Computed values

compound  space group  case  functional  remark  result
PtSnSi  R-3m  -  PBEsol + SOC  -  λep 0.67; proportion of the total e-ph coupling strength λ carried by the three lowest-lying branches 50 %; superconducting critical temperature Tc 2.1 K; superconducting critical temperature Tc (anisotropic calculation) 2.1 K; Tc (McMillan) 2.4 K; Tc^AD 2.5 K
triclinic Zn2AuLa8  P-1  neutral gold-on-zinc antisite, supercell size: 33 atoms, reference: pure elements  DFT-r2SCAN  -  energy of formation -1.05 eV
SrSbO2Cl  Cmcm  -  DFT-r2SCAN  -  Sb quadrupolar coupling constant CQ (absolute value) 404 MHz; highest Sb NQR frequency 120 MHz; EFG tensor eigenvalue Vzz for O 6.43 ×10²¹ V/m²; η of the EFG at O 0.71; O quadrupolar coupling constant CQ (absolute value) 3.98 MHz; highest O NQR frequency 1.10 MHz
rhombohedral Cr2SrKRbO8  R3m  (0001) plane strained biaxially by +3%  SevenNet-0 (machine-learned potential)  -  average volume per atom 17.1 Å³/atom
BaSrAl4S4Se4  C222  -  DFT-PBEsol  -  calculated lowest direct band-gap energy E_dir 3.311 eV
tetragonal Zn2Co5SiB2  P4/mbm  -  DFT-r2SCAN  -  compression modulus 238 GPa
Sr4ZnTi3O12  Im-3m  -  DFT-r2SCAN  -  CIELAB lightness 31; a* value -5; yellowness (b*) -16; chroma C* 17
tetragonal Sc3Ge2  P4/mbm  -  DFT-r2SCAN  -  superconducting pairing gap 0.21 meV; relative spread of the superconducting gap 130 %; London magnetic penetration depth 79 nm; superconducting coherence length 190 nm; Sommerfeld constant γ including the electron-phonon factor (1 + λ) 15 mJ/(K² mol of formula units); total density of states at EF (spin up + spin down) 0.87 per eV per atom
monoclinic SnZrK2Te4  P2/m  -  DFT-HSE06  -  calculated minimum direct band gap 0.39 eV; calculated electronic band gap Eg with SOC included 0.18 eV; calculated direct gap Eg,dir with spin-orbit coupling included 0.32 eV
MgP6N12H4  Cmce  -  DFT-HSE06  -  calculated minimum direct band gap 5.68 eV; calculated electronic band gap Eg with SOC included 5.64 eV
LaAs2P3  P21/m  -  DFT-r2SCAN  -  ε1 at 633 nm 18; optical dielectric constant (imaginary part, 633 nm) 9.6
α-Al2O3  R-3c  N on O's site next to interstitial Cu  DFT-HSE06  another spin is within 0.1 eV  μ_spin(q = +3) 3 Bohr magnetons
La2ScGe2  Immm  -  DFT-r2SCAN  -  mean net atomic charge of La from Bader analysis 1.22 e; mean net atomic charge of Sc from Bader analysis 1.01 e; mean net atomic charge of Ge from Bader analysis -1.73 e
monoclinic bismuth oxide  -  substitutional chlorine on the oxygen site, on the 4e position, fractional coordinates 0.27, 0.55, 0.37  DFT-HSE06  -  (-1/+1) level relative to the valence band maximum 2.76 eV; (-1/+1) level's depth below the conduction band minimum 0.61 eV
tetragonal AlTi2ZrB  P4/mmm  -  PET-MAD-S 1.6 (machine-learned potential)  -  frequency of the lowest Γ-point optical mode (negative values denote imaginary frequencies) 152.6 cm-1
triclinic Zr3La4O12  P1  -  DFT-r2SCAN  signs depend on the cell's orientation  NLO coefficient d11 -1.52 pm/V; NLO coefficient d31 0.62 pm/V; NLO coefficient d33 -0.55 pm/V; NLO coefficient d12 -0.53 pm/V; NLO coefficient d22 0.42 pm/V; NLO coefficient d16 -0.39 pm/V